P63/mmc MoSe2(0001) on Pnma GdScO3(110) was studied in r2SCAN+rVV10, where its work of separation equals 0.411 J/m², its shortest distance across equals 3.08 Å and its interface dipole equals 0.341 eV.
cubic ZnAl2O4(110) on a cubic MgAl2O4(110) substrate was studied in r2SCAN+rVV10, where its work of separation equals 4.82 J/m², its shortest distance across equals 1.91 Å and its interface dipole equals 1.07 eV.
Within r2SCAN+rVV10, face-centered cubic Pt(100) on a tetragonal BiOI(001) substrate (remark: this method failed a lab check: work of separation) is found to have a work of separation of 0.944 J/m².
tetragonal KrF2(112) on an orthorhombic LaInO3(100) substrate was studied in r2SCAN+rVV10, where its work of separation equals 1.97 J/m², its shortest distance across equals 1.96 Å and its interface dipole equals 1.98 eV.
cubic Nb3Pt(110) on a cubic PbS(110) substrate was studied in r2SCAN+rVV10 (remark: this method failed a lab check: work of separation), where its work of separation equals 2.75 J/m².
D0a Cu3Al(001) on a hexagonal YCu5(10-10) substrate was studied in r2SCAN+rVV10, where its work of separation equals 3.09 J/m², its shortest distance across equals 2.42 Å and its contact potential equals 1.36 eV.
Tl(0001) on Ti2N(110) (anti-rutile structure) was studied in r2SCAN+rVV10, where its work of separation equals 2.14 J/m², its work of adhesion (at most twice the metal's surface energy) equals 0.94 J/m², its contact angle equals 0 degrees and its spacing equals 1.66 Å.
cubic K2Se(111) on a hexagonal BeO(0001)A substrate was studied in r2SCAN+rVV10, where its work of separation equals 0.85 J/m², its shortest distance across equals 2.65 Å and its interface dipole equals -1.14 eV.
Within r2SCAN+rVV10, tetragonal Y2BiO2(101) on a B2 TbZn(110) substrate is found to have a work of separation of 1.77 J/m², a shortest distance across of 2.12 Å and a contact potential of 0.03 eV.
Within r2SCAN+rVV10, tetragonal AlInAs2(112) [zincblende (110)] on a cubic Y2O3(110) substrate is found to have a work of separation of 0.93 J/m², a shortest distance across of 1.78 Å and an interface dipole of 2.35 eV.
Within r2SCAN+rVV10, hexagonal ZnO(10-10) on a SiC(110) [F-43m] substrate, coincidence cell 3 is found to have a work of separation of 3.06 J/m², a shortest distance across of 1.69 Å and an interface dipole of -1.17 eV.
monoclinic V2O5(001) on a rhombohedral TlBiS2(0001) substrate was studied in r2SCAN+rVV10, where its work of separation equals 0.49 J/m², its shortest distance across equals 2.81 Å and its interface dipole equals 2.78 eV.
P6/mmm TiB2(0001) on F-43m GaP(110) was studied in r2SCAN+rVV10 (remark: this method failed a lab check: work of separation), where its work of separation equals 3.57 J/m².
cubic NaF(100) on an orthorhombic CsCuO(100) substrate was studied in r2SCAN+rVV10, where its work of separation equals 0.302 J/m², its shortest distance across equals 2.48 Å and its interface dipole equals 0.135 eV.
P6/mmm LaCu2(10-11) on Pmc21 AlInN2(010) [wurtzite (10-10)] was studied in r2SCAN+rVV10 (remark: this method failed a lab check: work of separation), where its work of separation equals 2.84 J/m².
Within r2SCAN+rVV10, cubic LaPd3(100) on a hexagonal Ru(10-10) substrate is found to have a work of separation of 3.84 J/m², a shortest distance across of 2.49 Å and a contact potential of 0.0299 eV.
rhombohedral BaSnF6(10-10) on a cubic BeSe(100) substrate was studied in r2SCAN+rVV10, where its work of separation equals 0.77 J/m², its shortest distance across equals 1.47 Å and its interface dipole equals -0.72 eV.
Within r2SCAN+rVV10, F-43m InP(110) on P-43m Cu3TaTe4(110) is found to have a work of separation of 0.77 J/m², a shortest distance across of 2.21 Å and an interface dipole of 0.14 eV.
Within r2SCAN+rVV10, hexagonal C(0001) on a β-BaB2O4(11-20) substrate (remark: this method failed a lab check: work of separation) is found to have a work of separation of 0.365 J/m².
P4/nmm PaAs2(101) on R-3m La2GeI2(0001) was studied in r2SCAN+rVV10 (remark: this method failed a lab check: work of separation), where its work of separation equals 0.26 J/m².
Within r2SCAN+rVV10, Pcca BiGaO3(001) on P-43m Cu3TaS4(110) is found to have a work of separation of 0.828 J/m², a shortest distance across of 1.88 Å and an interface dipole of -0.0929 eV.
Within r2SCAN+rVV10, monoclinic Ta2O5(111) on a rhombohedral BaGeF6(10-10) substrate is found to have a work of separation of 0.728 J/m², a shortest distance across of 2.26 Å and an interface dipole of 0.719 eV.
Within r2SCAN+rVV10, monoclinic V2O5(001) on a rhombohedral GeSb2Te4(0001) substrate is found to have a work of separation of 0.358 J/m², a shortest distance across of 2.91 Å and an interface dipole of 2.50 eV.
Within r2SCAN+rVV10, tetragonal K2PdCl4(111) on an orthorhombic Cu3AsS4(110) substrate is found to have a work of separation of 0.233 J/m², a shortest distance across of 2.39 Å and an interface dipole of -0.212 eV.
tetragonal TeO2(100) on a C54 RuAl2(101) substrate, coincidence cell 2 was studied in r2SCAN+rVV10, where its work of separation equals 3.37 J/m², its shortest distance across equals 1.77 Å and its interface dipole equals -0.621 eV.
α-Tl(0001) on a rhombohedral LaSb5O12(10-11) substrate was studied in r2SCAN+rVV10 (remark: this method failed a lab check: work of separation), where its work of separation equals 1.17 J/m².
tetragonal Sn(100) on a Cu3Au-type HfIr3(111) substrate was studied in r2SCAN+rVV10, where its work of separation equals 2.84 J/m², its shortest distance across equals 2.58 Å and its contact potential equals -0.772 eV.
hexagonal Re(10-11) on a monoclinic Lu2SiO5(20-1) substrate was studied in r2SCAN+rVV10 (remark: this method failed a lab check: work of separation), where its work of separation equals 1.65 J/m².
scheelite-type SrZnF4(001) on a cubic Ge(100) substrate was studied in r2SCAN+rVV10, where its work of separation equals 0.502 J/m², its shortest distance across equals 2.05 Å and its interface dipole equals -1.06 eV.
cubic CaO(100) on an orthorhombic ScAlN2(010) [wurtzite (10-10)] substrate was studied in r2SCAN+rVV10, where its work of separation equals 1.35 J/m², its shortest distance across equals 2.19 Å and its interface dipole equals -0.93 eV.
Within r2SCAN+rVV10, I4/mmm Ca4P2O(110) on I-42d CuGaS2(101) is found to have a work of separation of 1.14 J/m², a shortest distance across of 2.13 Å and an interface dipole of -2.29 eV.
cubic KCl(110) on a monoclinic Nb2O5(100) substrate was studied in r2SCAN+rVV10, where its work of separation equals 0.50 J/m², its shortest distance across equals 2.55 Å and its interface dipole equals -1.59 eV.